{"formula": "KBaUS4", "sg": "I4mm, #107", "xc": "r2SCAN+rVV10", "hull distance [meV per atom]": 38, "energy of cohesion [eV atom⁻¹]": 4.93, "volumetric mass density [g/cm³]": 4.29, "E_form (SOC) [eV atom⁻¹]": -1.876}
{"formula": "Rb2PdBr2Cl2", "sg": "Pmm2, #25", "xc": "r2SCAN+rVV10", "hull distance [meV per atom]": 1, "energy of cohesion [eV atom⁻¹]": 3.17, "volumetric mass density [g/cm³]": 3.59}